1. orthorhombic Li3MgCd2P3 (Imm2): at 0 K, PBEsol largest clamped electro-optic coefficient 5.91 pm/V, maximum clamped electro-optic figure of merit n³r 166.1 pm/V, highest ratio of constant-strain n³r to relative permittivity along the field 10.97 pm/V
2. rhombohedral Sn3(PO4)F3 (R3): at 0 K, r2SCAN largest clamped electro-optic coefficient 6.53 pm/V, highest ratio of constant-strain n³r to relative permittivity along the field 2.18 pm/V, clamped n³r along the optimal direction 40.5 pm/V
3. trigonal Cs2Ge2Br3Cl3 (P3m1): at 0 K, r2SCAN+rVV10 largest clamped electro-optic coefficient 17.68 pm/V, maximum clamped electro-optic figure of merit n³r 111.6 pm/V, clamped (n³r/ε)_max with ε along the field 11.74 pm/V
4. Li2MgGeS4 (I-4): at 0 K, r2SCAN largest clamped electro-optic coefficient 1.21 pm/V, maximum clamped electro-optic figure of merit n³r 10.0 pm/V, highest ratio of constant-strain n³r to relative permittivity along the field 1.50 pm/V
5. tetragonal CdIn2Se4 (P-42m): at 0 K, r2SCAN+rVV10 largest clamped electro-optic coefficient 4.73 pm/V, maximum clamped electro-optic figure of merit n³r 82.1 pm/V, clamped (n³r/ε)_max with ε along the field 7.99 pm/V
6. monoclinic LiSbP2O7 (P21): at 0 K, r2SCAN largest clamped electro-optic coefficient 10.63 pm/V, clamped n³r along the optimal direction 50.9 pm/V, highest ratio of constant-strain n³r to relative permittivity along the field 5.76 pm/V
7. monoclinic Cs2SnICl3 (Cm): at 0 K, r2SCAN+rVV10 largest clamped electro-optic coefficient 57.88 pm/V, clamped n³r along the optimal direction 419.7 pm/V, highest ratio of constant-strain n³r to relative permittivity along the field 24.61 pm/V
8. RaNH (I4mm): at 0 K, PBEsol largest clamped electro-optic coefficient 17.96 pm/V, maximum clamped electro-optic figure of merit n³r 211.9 pm/V, highest ratio of constant-strain n³r to relative permittivity along the field 9.95 pm/V
9. RaNbO3F (Cmc21): at 0 K, r2SCAN largest clamped electro-optic coefficient 5.06 pm/V, clamped n³r along the optimal direction 36.9 pm/V, highest ratio of constant-strain n³r to relative permittivity along the field 1.83 pm/V
10. Ba2MoO5 (P4mm): at 0 K, r2SCAN largest clamped electro-optic coefficient 6.99 pm/V, maximum clamped electro-optic figure of merit n³r 54.6 pm/V, clamped (n³r/ε)_max with ε along the field 3.12 pm/V
11. tetragonal LiGaTiO4 (P4122): at 0 K, r2SCAN largest clamped electro-optic coefficient 0.43 pm/V, clamped n³r along the optimal direction 3.9 pm/V, highest ratio of constant-strain n³r to relative permittivity along the field 0.26 pm/V
12. Li4WO5 (I4): at 0 K, r2SCAN largest clamped electro-optic coefficient 6.42 pm/V, maximum clamped electro-optic figure of merit n³r 46.2 pm/V, clamped (n³r/ε)_max with ε along the field 3.60 pm/V
13. tetragonal Cs2ZrO2F2 (I4/mmm): at 0 K, the Pockels tensor largest clamped electro-optic coefficient 0.00 pm/V, clamped (n³r/ε)_max with ε along the field 0.00 pm/V, maximum clamped electro-optic figure of merit n³r 0.00 pm/V
14. rhombohedral RbIO3 (R3m): at 0 K, r2SCAN largest clamped electro-optic coefficient 8.15 pm/V, clamped n³r along the optimal direction 48.4 pm/V, highest ratio of constant-strain n³r to relative permittivity along the field 6.61 pm/V
15. rhombohedral BNH2 (R3m): at 0 K, r2SCAN+rVV10 largest clamped electro-optic coefficient 3.84 pm/V, maximum clamped electro-optic figure of merit n³r 23.5 pm/V, clamped (n³r/ε)_max with ε along the field 6.51 pm/V
16. monoclinic YAl2SbSe6 (Pm): at 0 K, r2SCAN+rVV10 largest clamped electro-optic coefficient 16.92 pm/V, clamped n³r along the optimal direction 347.0 pm/V, highest ratio of constant-strain n³r to relative permittivity along the field 9.37 pm/V